Calculations on ScSI (Pmmn) with r2SCAN+D3 yield a ρ_calc of 3.82 g/cc and a decomposition energy ΔEd (compound minus competing phases) of -10 meV per atom.
Calculations on ThZrAs (I4/mmm) with r2SCAN+rVV10 yield a ρ_calc of 9.30 g/cc, a decomposition energy ΔEd (compound minus competing phases) of 59 meV per atom, a cohesive energy (E_coh) of 6.13 eV per atom and a DOS at the Fermi level of 0.56 per eV per atom.